DFT results

Calculations on cubic Sr$_{2}$Au$_{6}$Sn (space group Fm$\bar{3}$m, no. 225) with MS1 yield a unit cell volume (Z = 4) of 844.3 Å³.

Calculations on orthorhombic ZrSnO$_{4}$ (space group Cmmm, no. 65) with PET-OMAD-S (machine-learned potential) yield a unit cell volume (Z = 2) of 149.8 Å³.

Calculations on U2NiC3 (space group Pnma) with r2SCAN meta-GGA yield a unit cell volume of 302.9 Å³ and a number of formula units Z of 4.

Calculations on rhombohedral Sr$_{3}$CoIrO$_{6}$ (space group R$\bar{3}$c, no. 167) with DFT (PBEsol) yield a unit cell volume (hexagonal axes) of 869.2 Å³ and a number of atoms in the cell of 66.

With RPBE, we obtain for α-Zr (space group P63/mmc) a volume of the conventional unit cell (2 atoms) of 47.93 Å³ and a volume per atom of 23.97 Å³.

Calculations on Tl2TeBr6 (space group P4/mnc) with DFT (PBE) yield a unit-cell volume of 651.4 Å³ and a number of formula units Z of 2.

With SevenNet-0 (machine-learned potential), we obtain for orthorhombic NaCuZrSe$_{3}$ (space group Cmcm, no. 63) a unit cell volume of 542.1 Å³, a number of formula units Z of 4 and a volume per atom of 22.59 Å³.

Calculations on orthorhombic C$_{6}$H$_{7}$ClO$_{3}$ (space group Pnma, no. 62) with r2SCAN+rVV10 yield a unit cell volume (Z = 4) of 676.6 Å³.

Calculations on orthorhombic LuCoZn (space group Imma, no. 74) with PET-OMat-S (machine-learned potential) yield a cell volume V of 193.5 Å³, a number of atoms in the cell of 12 and a volume per atom of 16.12 Å³.

Calculations on monoclinic In$_{4}$AlAs$_{2}$P$_{2}$Sb (space group C2, no. 5) with PET-OMAD-S (machine-learned potential) yield a unit cell volume of 537.9 Å³ and a number of formula units Z of 2.

Calculations on orthorhombic Zr$_{2}$N$_{2}$Te (space group Immm, no. 71) with PET-OMat-S (machine-learned potential) yield a volume of the unit cell (10 atoms) of 198.1 Å³ and a volume per atom of 19.81 Å³.

With DFT (PBEsol), we obtain for tetragonal NbNi$_{9}$Ga$_{2}$ (space group P4/mmm, no. 123) a unit cell volume (12 atoms) of 135.2 Å³ and a volume per atom of 11.26 Å³.

Calculations on triclinic Au$_{9}$ZnIn$_{2}$ (space group P$\bar{1}$, no. 2) with r2SCAN meta-GGA yield a unit cell volume of 228.2 Å³, a number of atoms in the cell of 12 and a volume per atom of 19.02 Å³.

Calculations on monoclinic MgCrP$_{2}$O$_{7}$ (space group C2, no. 5) with r2SCAN+U yield a unit cell volume of 242.0 Å³, a number of atoms in the cell of 22 and a volume per atom of 11.00 Å³.

With r2SCAN meta-GGA, we obtain for cubic TiIrRhCd (space group F$\bar{4}$3m, no. 216) a unit-cell volume of 245.9 Å³ and a number of formula units Z of 4.

Calculations on tetragonal GaAs (space group P4$_{2}$/mnm, no. 136) with Tersoff (force field) yield a unit cell volume (8 atoms) of 191.0 Å³ and a volume per atom of 23.87 Å³.